Simulation summary

bromellite (beryllium monoxide) by PBE (remark: without LO-TO splitting) → maximum zone-center phonon frequency (no LO-TO splitting) 860 1/cm [experiment: highest zone-centre phonon = 1097 cm⁻¹ (bromellite, Raman)]
InAlS2 (I4/mcm) by PBEsol (remark: without LO-TO splitting) → maximum zone-center phonon frequency (no LO-TO splitting) 507 1/cm
tetragonal Ta3Cu (No. 123) by r2SCAN (remark: without LO-TO splitting) → maximum zone-center phonon frequency (no LO-TO splitting) 181 1/cm
tetragonal MgMnSe2 (No. 115) by r2SCAN+rVV10 (remark: without LO-TO splitting) → maximum zone-center phonon frequency (no LO-TO splitting) 297 1/cm
triclinic C2H6N10S2 (No. 2) by MACE-MPA-0+D3(BJ) (machine-learned potential) (remark: without LO-TO splitting) → maximum zone-center phonon frequency (no LO-TO splitting) 2854 1/cm
tetragonal Ti2ZrNi4Sb4 (No. 121) by PBEsol (remark: without LO-TO splitting) → maximum zone-center phonon frequency (no LO-TO splitting) 278 1/cm
monoclinic BiO2 (dibismuth tetroxide) (No. 15), -1.6% uniaxial strain along [100] by HSE06 (remark: doubtful: this method may have relaxed the cell to another structure than the given one; without LO-TO splitting) → maximum zone-center phonon frequency (no LO-TO splitting) 702 1/cm
tetragonal Pb6CdTe7 (No. 139) by PBEsol (remark: without LO-TO splitting) → maximum zone-center phonon frequency (no LO-TO splitting) 129 1/cm
cubic Na3AsS3 (trisodium trithioarsenite) (No. 198) by r2SCAN (remark: without LO-TO splitting) → maximum zone-center phonon frequency (no LO-TO splitting) 374 1/cm